r²SCAN+rVV10 run on palladium bismuth antimonide PdBiSb in P2₁/m, #11 finished: mean atoms-in-molecules (AIM) basin volume for Pd = 20.2 Å^3, mean atoms-in-molecules (AIM) basin volume for Bi = 29.3 Å^3, mean atoms-in-molecules (AIM) basin volume for Sb = 25.4 Å^3
r²SCAN+rVV10 run on K2ZrCl4F2 in C2/m finished: electron density-of-states effective mass = 4.3 m_e, effective conduction band density of states (300 K) = 2.2e+20 cm^-3, energy distance from the lowest conduction band to the next = 0.87 eV, valence-band hole effective mass = 1.7 m_e, hole density-of-states effective mass = 2.4 m_e, hole effective density of states (Nv) at 300 K = 9.3e+19 cm^-3